Calculated properties

Calculations on SrMg(SO₄)₂ (space group R-3) with r²SCAN yield a gap slope with pressure of 108 meV/GPa, a calculated gap slope with log volume of -6.76 eV, a calculated least direct gap slope with log volume of -6.51 eV and a hydrostatic bulk modulus of 62.4 GPa.